crystal & symmetry & method & remark & result \\
\hline
orthorhombic GeAs & No. 64 & r²SCAN & - & magnetic moment 0.00 μB/formula unit \\
orthorhombic Mn$_{2}$GeO$_{4}$ & No. 62 & HSE06 & - & magnetic moment 0.00 μB/formula unit \\
trigonal Al$_{2}$Fe$_{9}$Si & No. 164 & HISS & doubtful: the run may have ended in a false, metastable or unconverged electronic or spin state; another spin order may be lower & net moment 24.33 μB per formula unit \\
tetragonal Y$_{2}$La$_{2}$CSb$_{2}$ & No. 139 & r2SCAN+rVV10 & - & magnetic moment per formula unit 0.78 μB \\
tetragonal InTlTeO$_{6}$ & No. 113 & r2SCAN+rVV10 & - & magnetic moment per formula unit 0.00 μB \\
tetragonal CoSmCaO$_{4}$ & No. 107 & r²SCAN & 4f moments left out & net moment 0.00 μB/formula unit \\
TiCoSn & F-43m & r2SCAN+D3 & - & total spin moment 0.54 μB per formula unit \\
orthorhombic ZrCuLiS$_{3}$ & No. 63 & r2SCAN+rVV10 & - & net magnetic moment 0.00 μB per formula unit \\
CrCo2GaC & P4/mmm & r²SCAN & - & net magnetic moment per formula unit 3.68 μB \\
Fe5Ni & P-6m2 & PBEsol & another spin order may be lower & net moment per formula unit 1.86 μB \\
orthorhombic MnSTe & No. 29 & PBE & another spin order may be lower & total magnetic moment per formula unit 1.14 μB \\
rhombohedral SnMnO$_{3}$ & No. 161 & r²SCAN & not the ground state & total magnetic moment 5.0 μB/formula unit \\
Zr3WN6 & Ia-3 & r2SCAN+rVV10 & - & magnetic moment per formula unit 0.00 μB \\
orthorhombic Ag$_{2}$RbI$_{3}$ & No. 31 & r2SCAN+rVV10 & - & net moment 0.00 μB/formula unit \\
hexagonal Gd$_{5}$Si$_{3}$ & No. 193 & r2SCANh & - & magnetic moment per formula unit 38.01 μB \\
orthorhombic Ta$_{2}$MgC$_{3}$ & No. 71 & r²SCAN & - & total magnetic moment 0.00 μB/formula unit \\